Simulation summary

weberite Na2NiCrF7 by r2SCAN+U → paramagnetic Curie temperature θp -26 K; vs observed: Curie-Weiss temperature = -35 K (weberite type)
CsIrTeO6 (space group No. 74) by DFT (r2SCAN) → electron effective mass along [100] 0.54 m_0, electron effective mass me* along the c direction 1.3 m_0, effective mass of electrons along the crystallographic b axis 3.1 m_0
Nb5Ni2 (space group I4/mmm), at 4 GPa by r2SCAN+rVV10 → average DOS within approximately ±0.2 eV of the Fermi level 0.954 states/eV per atom
Y3Pd2Sn3 (space group P-62m) by DFT (r2SCAN) → spectral width of the hyperbolic regime 0.00 eV, mean interband ε″ (800–2500 nm) 44
Ba10TiRu4O20 (space group No. 42) by DFT (r2SCAN) → F_vib including zero-point energy at 50 K 48 meV/atom, F_vib including zero-point energy at 100 K 46 meV/atom, F_vib including zero-point energy at 200 K 33 meV/atom, F_vib including zero-point energy at 298 K 11 meV/atom, F_vib including zero-point energy at 600 K -97 meV/atom, F_vib including zero-point energy at 1000 K -297 meV/atom
tetragonal scheelite bismuth vanadate (space group No. 88), +1.5% isotropic strain within the (110) plane by HISS → calculated smallest direct gap 3.959 eV
Au4GeSb3 (space group Pm-3m) by hybrid DFT (HSE06) → calculated E_gap 0.00 eV
BaMg2O3 (space group No. 71) by DFT (r2SCAN) → electric field gradient (EFG) Vzz at barium nuclei 13.2 ×10²¹ V/m², (Vxx − Vyy)/Vzz at the Ba site 0.14, Ba quadrupolar coupling constant CQ (absolute value) 75.0 MHz, Ba NQR frequency ν_NQR (highest line) 37.6 MHz, electric field gradient (EFG) Vzz at magnesium nuclei -0.24 ×10²¹ V/m², (Vxx − Vyy)/Vzz at the Mg site 0.43
CrTiSiN (space group No. 160), (11-20) surface plane, 5.8 Å thick film by HISS → E_vac − EF 3.40 eV
RbAuBr3 (space group No. 12) by r2SCAN+SOC (remark: The undoped crystal's own electrons and holes change the coefficient by 10 μV/K or more up to 10¹⁹ per cm³ at 600 K and up to 10²⁰ at 900 K, and the second set's often at heavier doping and lower temperature too. Those values, of which some even have their sign reversed, hang on the gap, and on giving electrons and holes the same relaxation time. r2SCAN usually makes a gap too narrow. HSE06 gives these bands a gap of 0.76 eV) → S (undoped, τ ∝ 1/DOS, 300 K) -232 uV/K, S (undoped, τ ∝ 1/DOS, 600 K) -250 uV/K, S (undoped, τ ∝ 1/DOS, 900 K) -205 uV/K
CeYSeS (space group No. 160) by DFT (r2SCAN) → Re(ε) at 633 nm -4.3, dielectric loss factor ε″ at 633 nm wavelength 5.4
RhPdGe2 (space group Pmn21) by DFT (r2SCAN) → CIE L* 77, a* (CIELAB colour) -1, CIELAB b* (+ yellow, − blue) 0.00, C* value in CIELAB color space 1
C8H18N2O4 (space group No. 2) by r2SCAN+rVV10 → elastic modulus c44 8.1 GPa, elastic modulus c55 11.9 GPa, elastic modulus c66 5.8 GPa, elastic modulus c14 -0.8 GPa, elastic modulus c15 -0.6 GPa, elastic modulus c16 -1.5 GPa
Fe4GeO8 (space group No. 187) by r2SCAN+U → formation energy from the elements -1.52 eV per atom
SrGaSiH (space group No. 156), (10-10) plane strained biaxially by +2.4%, remaining dimensions unchanged by DFT (r2SCAN) (remark: doubtful: two programs disagree under PBEsol) → hole effective mass (harmonic mean over directions) 0.200 m_0
HfZrCuGe4 (space group Cmcm) by DFT (r2SCAN) → electron occupation of the 5d subshell per hafnium atom 3.2, DOS-weighted average of E − EF over occupied Hf 5d states -2.99 eV, electron occupation of the 4d subshell per zirconium atom 3.2, DOS-weighted average of E − EF over occupied Zr 4d states -2.31 eV, electron occupation of the 3d subshell per copper atom 9.7, DOS-weighted average of E − EF over occupied Cu 3d states -3.35 eV
LiCo2Ge (space group No. 225) by DFT (r2SCAN) → unscreened Drude plasma frequency ħω_p 4.56 eV, energy of the lowest-lying plasmon 19.19 eV, LSPR quality factor −ε′/ε″ (λ = 633 nm) 0.24, solar absorptance of an opaque sample 42 %, VLT (10 nm film) 30 %, mean interband ε″ (800–2500 nm) 30
YCuAl (space group P-62m) by DFT (r2SCAN) → ħΩ_p 3.9 eV, rms electron speed at EF 0.42 ×10⁶ m/s, sum of the spin-up and spin-down DOS at the Fermi energy 0.62 per eV per atom, electron–phonon coupling constant λ 0.42, transport electron-phonon coupling constant 0.44, phonon energy ħω where cumulative λtr(ω) reaches λtr/2 16 meV
Sr3Ga3Ge2TaO14 (space group P321), holes by r2SCAN+SOC (remark: The holes are so heavy that they may hop rather than move in bands, which the calculation assumes) → Seebeck coefficient α for a doping density of 1e+18/cm³ at 600 K 799 uV/K, Seebeck coefficient α for a doping density of 1e+19/cm³ at 600 K 601 uV/K, Seebeck coefficient α for a doping density of 1e+20/cm³ at 600 K 402 uV/K, Seebeck coefficient α for a doping density of 1e+21/cm³ at 600 K 201 uV/K
ScCoIr2B (space group P4/mmm) by DFT (r2SCAN) → density of states at the Fermi level with spin-orbit coupling 0.28 per eV per atom, atomisation energy per atom including spin-orbit effects 6.13 eV per atom
Co2Pt3Ni4 (space group No. 12) by DFT-PBEsol → unit cell dimension a 10.96 Å, unit-cell edge length b 3.583 Å, length of lattice vector c 5.838 Å
La2Pt2O7 (space group No. 227) by DFT (r2SCAN) → one-dimensional rms displacement of La atoms at 298 K 0.074 Å, one-dimensional rms displacement of Pt atoms at 298 K 0.050 Å, one-dimensional rms displacement of O atoms at 298 K 0.076 Å
Ge/Si0.90625Sn0.09375 on Ge(001) by HSE06+SOC → conduction band offset of Si0.90625Sn0.09375 with respect to Ge -0.581 eV, calculated bandgap of Ge 0.716 eV
Ba2HI2F (space group No. 115), for T = 300 K by r2SCAN+rVV10 → intragranular κ_lat along the a axis (grain size 100 nm) 2.1 W/(m·K), κL along b in a single 100 nm grain 2.1 W/(m·K), lattice thermal conductivity along the c axis within a single 100 nm grain 1.3 W/(m·K)